With DFT-r2SCAN, we obtain for DyYGaAlO6 in P-1 a volume of 10.6 Å³/atom. Calculations on amorphous In0.73Ga0.27O1.5 with r²SCAN+rVV10 (remark: a learned potential made the glass) yield a harmonic heat capacity (100 K) of 0.174 J/(g K), a harmonic heat capacity (150 K) of 0.251 J/(g K), a harmonic heat capacity (200 K) of 0.310 J/(g K), a harmonic heat capacity (250 K) of 0.354 J/(g K), a harmonic heat capacity (300 K) of 0.385 J/(g K) and a harmonic heat capacity (400 K) of 0.424 J/(g K).